Simulation summary

compound & symmetry & theory & volume of the conventional unit cell [Å³] & number of atoms in the cell & volume per atom [Å³] \\
\hline
zirconium trifluoride (ZrF$_3$) & P6$_3$/mcm & r2SCAN+rVV10 & 114.4 & 8 & 14.30 \\